DFT results

1. CuGeSiP3 (Cm): r2SCAN copper electric field gradient (Vzz) 3.22 ×10²¹ V/m², asymmetry parameter of the electric field gradient at Cu 0.47, magnitude of the Cu quadrupole coupling constant 17.1 MHz, maximum copper nuclear quadrupole resonance (NQR) frequency 8.88 MHz, germanium electric field gradient (Vzz) -4.59 ×10²¹ V/m², asymmetry parameter of the electric field gradient at Ge 0.06
2. Ca3Ni7Zn2 (R-3m, no. 166): r2SCAN spectral position of the reflectivity minimum 390 nm, dip reflectivity R_dip 39 %
3. Tl2CeBr2Cl4 (C2/m, no. 12): r²SCAN+rVV10 nearest-neighbour Ce–Cl distance 2.62 angstrom, nearest-neighbour Ce–Br distance 2.77 angstrom, nearest-neighbour Tl–Cl distance 3.25 angstrom
4. Y2LaNi (P4mm, no. 99): PET-OMat-S (machine-learned potential) lowest zone-center optical phonon frequency (negative if imaginary) 58.60 cm⁻¹
5. (010) Ho2Al3Si2 surface (C2/m, no. 12), outermost layer Ho2Al3Si2, subsurface Ho2Al3Si2: r2SCAN direction-averaged surface stress (tensile positive) 2.3 N/m
6. Ag2BeSnSe4 (I-4, no. 82), Sn_Ag center, under growth conditions most conducive to the defect, on the 2a site at (0, 0, 0): r²SCAN+rVV10 with HSE06 band edges (remark: further charges may be stable) defect formation energy at mid-gap 1.42 eV
7. Ga3Al5As4Sb4 (R3m, no. 160): PBEsol Voigt–Reuss–Hill shear modulus 32.43 GPa, VRH Young's modulus 82.33 GPa, elastic constant C11 106.4 GPa, elastic constant C12 38.76 GPa, elastic constant C13 31.63 GPa, elastic constant C33 118.6 GPa
8. Zn2GeTe4 (I-42m, no. 121): AMSET without the carriers' screening of phonons (r²SCAN's bands fitted to HSE06's, with spin-orbit coupling) μp from AMSET at 600 K and 10¹⁹ holes/cm³ 35 cm²/(V s)
9. Mg2ZnS3 (Cc, no. 9): r2SCAN largest longitudinal component of the piezoelectric stress tensor in any direction 0.30 C/m², largest longitudinal piezoelectric charge coefficient 4.2 pC/N, largest shear piezoelectric strain coefficient 7.6 pC/N, hydrostatic d coefficient magnitude 0.0 pC/N, effective g33 along the optimum direction 66.3 mV m/N, highest electromechanical coupling constant K² (thickness mode) 1.3 %
10. Rb2HI (R-3m, no. 166): r²SCAN+rVV10 shifted to the HSE06 gap refractive index for 589 nm light polarised normal to the c axis 1.71, refractive index nc at 589 nm 1.74
11. Ca2MnGeO6 (P21/c, no. 14): r²SCAN+U average QTAIM atomic volume of Ca 10.8 Å^3, average QTAIM atomic volume of Mn 6.6 Å^3, average QTAIM atomic volume of Ge 6.0 Å^3, average QTAIM atomic volume of O 11.6 Å^3
12. Er3CuGeS7 (P63, no. 173), T = 300 K: r2SCAN a-axis lattice thermal conductivity 1.8 W/(m·K), LTC along the b-axis 1.8 W/(m·K), lattice part of the thermal conductivity along c 2.0 W/(m·K)
13. Pb3GeO5 (P21, no. 4): r2SCAN refractive index with the optical electric field at polar angle 34° from the z-axis and azimuthal angle 180° from the x-axis 2.177, nb 2.257, refractive index with the optical electric field at polar angle 56° from the z-axis and azimuthal angle 0° from the x-axis 2.279
14. ZrSi2 (Cmcm, no. 63), single hafnium impurity atom: r2SCAN (remark: it replaces Zr) enthalpy of solution at saturation 0.03 eV, solute-induced volume change -1.4 Å³ per solute atom
15. W4Mn3 (R-3m): r2SCAN (remark: doubtful) total magnetic moment per atom 0.41 μB/atom
16. WS2(0001) with a Ca2PI(0001) overlayer: r²SCAN+rVV10 work of separation per unit area 0.16 J m-2, closest atomic contact across the interface 3.70 angstrom, dipole potential step across the interface -0.12 eV
17. BiSb3Se6 (P21/m): HSE06 calculated Eg 0.83 eV
18. In7HgP4As4 (P1, no. 1), long dopant–dopant distance: r²SCAN-L (remark: doubtful: it includes the strain energy of another functional's geometry) pairwise interaction energy ΔE_int (positive = repulsive) 0.083 eV
19. NaSrZrSbO6 (F-43m), (110) surface: r2SCAN valence band maximum below the vacuum level 6.64 eV
20. Cs2TlPO4 (Imm2): HSE06 mass per unit volume 5.345 g/cc, mean NN distance 2.032 angstrom, lattice constant a 5.995 angstrom, lattice parameter b 8.970 angstrom, c-axis lattice parameter 6.529 angstrom, mean distance between the cesium site and the 7 closest atoms 3.150 angstrom
21. In2O3 (Ia-3), Zn migration by the vacancy mechanism, bixbyite, on In's site, paired with a vacancy of In, charge -4: r2SCAN (remark: The guest and the vacancy have formal charges of one sign, so they may repel, and be kept together only by the definition) 3D migration barrier 1.98 eV, peak energy of the highest guest-atom jump 1.44 eV
22. ThSe2(001) with a Ru7B3(0001) overlayer: r²SCAN+rVV10 (remark: this method failed a lab check: work of separation) work of separation per unit area 2.26 J m-2
23. C32H22F10N2O6 (P-1, no. 2), V_O center, Wyckoff 2i, x = 0.23, y = 0.3, z = 0.81, at equilibrium with the decomposition phases: r²SCAN+rVV10 with HSE06 band edges defect formation energy at the valence band maximum (q = 0) 0.86 eV, defect formation energy at the valence band maximum (q = -1) 4.59 eV
24. Ca5Si2N6 (C2/m, no. 12), T = 600 K: r2SCAN κ_lat 1.5 W/(m·K), κL (isotopically pure) 1.5 W/(m·K), lattice thermal conductivity κL for 100 nm grains 1.5 W/(m·K), lattice thermal diffusivity 0.56 mm²/s, CV/V 2.68 MJ/(m³ K), heat-capacity-weighted mean anharmonic linewidth relative to frequency (%) 7.1